Calculated properties

| Formula | Symmetry | Case | Theory | Remark | Theoretical bandgap energy [eV] | expt. |
|---|---|---|---|---|---|---|
| monoclinic terbium(III) oxide | - | - | DFT-HSE06 | 4f levels left out | 5.5 | Tb2O3 (Ia-3): band gap 3.8 eV |
| Ba2Ag2Te3 | C2/m | - | DFT-HSE06 | - | 1.9 | - |
| Al2CO | P-4m2 | +4.5% biaxial strain in the (001) plane, other dimensions held | DFT-HSE06 | - | 2.2 | - |
| Ta2NiPt | Pmm2, No. 25 | at 2 GPa | DFT-HSE06 | - | 0.0 | - |